compound & space group & functional & result \\
\hline
rhombohedral Ca4FeO5 & R-3m, no. 166 & r²SCAN & unit cell volume (hexagonal axes, 60 atoms) 771.0 Å³; volume per atom 12.85 Å³ \\
monoclinic CHf4N5Zr2 & Cm, no. 8 & GGA-PBEsol & unit cell volume (24 atoms) 279.5 Å³ \\
rock-salt lead(II) selenide & Fm-3m, no. 225 & LDA & unit cell volume (Z = 4) 221.3 Å³; volume per atom 27.66 Å³ \\
tetragonal Ga4Li3Mn & I4/mmm, no. 139 & r²SCAN & unit cell volume 232.2 Å³; number of formula units Z 2 \\
monoclinic HgS3SeZn3 & Pm, no. 6 & SevenNet-l3i5 (machine-learned potential) & unit cell volume 181.1 Å³; number of formula units Z 1; volume per atom 22.64 Å³ \\
CaYNi4Si4 & P4/mmm & r²SCAN & cell volume 149.4 Å³; number of formula units Z 1 \\
rhombohedral PbS3TeZn3 & R3m, no. 160 & GGA-PBEsol & unit cell volume (hexagonal axes, Z = 3) 567.8 Å³; volume per atom 23.66 Å³ \\
hexagonal Cu3LaSi2 & P6/mmm, no. 191 & r²SCAN & cell volume V 95.82 Å³; number of formula units Z 1 \\
orthorhombic SrSnO3 & Pnma & HSE06 & volume of the conventional unit cell 263.8 Å³; number of atoms in the cell 20 \\
La2NiGaSn5 & Amm2 & r²SCAN & volume of the conventional unit cell 466.7 Å³; number of atoms in the cell 18; volume per atom 25.93 Å³ \\
tetragonal LiO2Tl & P4_12_12, no. 92 & r²SCAN & unit cell volume 228.2 Å³; number of atoms in the cell 16 \\
hexagonal zinc telluride & P6_3mc, no. 186 & r²SCAN & volume of the conventional unit cell (Z = 10) 571.5 Å³; volume per atom 28.58 Å³ \\
MgHgSe2 & P3m1 & GGA-PBE & cell volume (4 atoms) 115.3 Å³ \\
Rb2HfTe3 & C2/c & r2SCAN+rVV10 & unit cell volume (24 atoms) 976.1 Å³; volume per atom 40.67 Å³ \\
rhombohedral Ba2BrP & R-3m, no. 166 & r2SCAN+rVV10 & unit-cell volume (hexagonal axes, Z = 3) 442.0 Å³ \\
MoRuAu & Fmm2 & GGA-PBEsol & unit cell volume 184.4 Å³; number of formula units Z 4 \\
monoclinic Ac2MnO6Pb & P2_1/c, no. 14 & HSE06 & unit cell volume (Z = 2) 296.0 Å³; volume per atom 14.80 Å³ \\
tetragonal Ba3O9RaSr & I4mm, no. 107 & r²SCAN & cell volume 1438 Å³; number of atoms in the cell 84 \\
fluorite-type cobalt disilicide & - & optB88-vdW & unit cell volume (12 atoms) 155.2 Å³ \\
PH3S & P-1 & r2SCAN+D4 & unit-cell volume (10 atoms) 148.0 Å³ \\
Sc2ZnGa & Fm-3m & LAK & volume of the unit cell 307.5 Å³; number of formula units Z 4 \\
tetragonal C4Ti2WZr & I-4m2, no. 119 & GGA-PBEsol & unit cell volume (16 atoms) 169.7 Å³ \\
α-gallium germanium telluride & - & r2SCAN+rVV10 & volume of the conventional unit cell (hexagonal axes, Z = 6) 498.2 Å³ \\
tetragonal FeHf2Nb & P4/nmm, no. 129 & r²SCAN & cell volume 857.3 Å³; number of atoms in the cell 48 \\
orthorhombic Br2Cu2O6PbSe2 & Cmcm, no. 63 & r²SCAN & volume of the unit cell (52 atoms) 929.2 Å³ \\
AuAg4Al & Cmmm & r²SCAN & cell volume V 202.5 Å³; number of atoms in the cell 12 \\
Ba3Fe2TeO9 & P63/mmc & r2SCAN+U & volume of the unit cell 409.8 Å³; number of atoms in the cell 30 \\
tetragonal NbNi6Sn & P4/mmm, no. 123 & r²SCAN & unit cell volume (8 atoms) 98.45 Å³ \\
monoclinic As2In3PTe3Zn3 & Cm, no. 8 & MACE-MPA-0+D3(BJ) (machine-learned potential) & unit cell volume (Z = 2) 671.6 Å³ \\
Rb2Cd2Si2O7 & P-31m & r2SCAN+rVV10 & cell volume V 173.4 Å³; number of atoms in the cell 13 \\
BaYPt4 & F-43m & r²SCAN & cell volume (24 atoms) 477.4 Å³ \\
rhombohedral Al4C5HfZr & R3m, no. 160 & GGA-PBEsol & conventional cell volume (hexagonal axes) 389.2 Å³; number of formula units Z 3 \\